Simulation summary

When monoclinic C8H24Cl2N2Si4 [P2_1/c] is calculated with r2SCAN+rVV10, the computed band gap is 5.31 eV.
We ran r2SCAN+U on CuCoCrF6 [P-31c] and found that its average QTAIM atomic volume of Cu is 12.0 Å³, its average QTAIM atomic volume of Co is 9.4 Å³, its average QTAIM atomic volume of Cr is 7.7 Å³ and its average QTAIM atomic volume of F is 13.0 Å³.
When cubic PtCr4W [F-43m] is calculated with r2SCAN (remark: The state that began with all its spins parallel has lost its moments, and lies 2.4 meV per spin above this order in r2SCAN, which is far less than parallel spins do in the model. So its spins don't follow the model, and none of these values can be relied on), the average chromium spin moment with its induced spin polarisation included is 0.69 μ_B.
When Ti on Ta's site in Li8TaNb7O24 [R3] is calculated with r2SCAN with HSE06 band edges (remark: further charges may be stable), the zero-phonon energy for electron capture at a centre of charge 0 is 3.97 eV, the relaxation energy E_rel (electron capture, initial charge 0) is 1.27 eV, the average phonon energy ⟨ħω⟩ for electron trapping at a defect of charge 0 is 57 meV, the lower limit on the Huang–Rhys factor for electron capture by a center of charge 0 is 22.3, the classical energy barrier to non-radiative electron capture by the defect in charge state 0 is 1.42 eV and the peak emission energy Eem for electron capture at charge 0 (if radiative) is 2.69 eV.
We ran isotropic Eliashberg theory in r2SCAN on orthorhombic Ga3Rh2Ba [Cmcm] and found that its isotropic Eliashberg Tc is 0.2 K.
We ran evGW0@r2SCAN on orthorhombic VTlF8 [Amm2] (uniaxial [001] strain of +2%, laterally clamped) and found that its computed band gap is 4.57 eV.
We ran r2SCAN on cubic Laves phase W2Zr and found that its average on-site force constant of Zr is 170 N/m and its average on-site force constant of W is 272 N/m.
We ran r2SCAN+rVV10 with HSE06 band edges on a selenium vacancy defect (v_Se) in tetragonal ordered MgTe0.25Se0.5S0.25 [P-4m2] (optimal growth conditions for forming the defect) (remark: further charges may be stable) and found that its defect formation energy at the valence band maximum (q = +2) is -0.80 eV, its defect formation energy at the valence band maximum (q = +1) is 0.46 eV, its defect formation energy at the valence band maximum (q = 0) is 1.58 eV, its defect formation energy at the valence band maximum (q = -1) is 4.49 eV and its defect formation energy at the valence band maximum (q = -2) is 7.87 eV.
We ran r2SCAN with HSE06 band edges on a phosphorus vacancy defect (v_P) in orthorhombic HgP2 [Pna2_1] (on the 4a site, fractional coordinates 0.01, 0.73, 0.15) (remark: further charges may be stable) and found that its (1+/0) level relative to the valence band maximum is 0.65 eV, its (1+/0) level's depth below the conduction band minimum is 1.27 eV, its (0/1−) level relative to the valence band maximum is 0.86 eV and its (0/1−) level's depth below the conduction band minimum is 1.05 eV.
We ran r2SCAN on tetragonal Ni4Fe5 [I4/mmm] and found that its ΔEf is -0.05 eV/atom.
When rhombohedral Sn4Am3BiO14 [R-3m] is calculated with r2SCAN, the E_hull is 6 meV/atom, the cohesive energy per atom is 5.16 eV/atom, the calculated density is 9.17 g cm⁻³ and the formation enthalpy with spin-orbit coupling is -2.329 eV/atom.
We ran mBEEF on CaCu4In [F-43m] and found that its ΔEf is -0.20 eV/atom.
We ran r2SCAN on tetragonal SnCu3S4 and found that its ε′(633 nm) is 5.8 and its Im(ε) at 633 nm is 4.1.
When antimony substituting for germanium (Sb_Ge) in stannite CdAg2GeSe4 is calculated with r2SCAN+rVV10 with HSE06 band edges, the zero-phonon energy for hole capture at a centre of charge 0 is 0.67 eV, the lattice relaxation energy for hole capture by the 0 charge state is 0.28 eV, the mean phonon energy Eph for capture of a hole by the 0 charge state is 20 meV, the S (Huang–Rhys, lower bound) for h⁺ capture at q = 0 is 13.8, the classical nonradiative hole-trapping barrier (defect charge 0 before capture) is 0.14 eV and the Eem (radiative h⁺ capture, initial charge 0) is 0.40 eV.
When BaDy2MnO5 [Pnma] is calculated with HSE06 (remark: 4f levels left out), the computed band gap is 2.88 eV.
When Al0.41Sr0.23Lu0.19Hf0.17O0.81N0.44 glass is calculated with r2SCAN (remark: a learned potential made the glass), the zero-frequency dielectric constant is 13.283.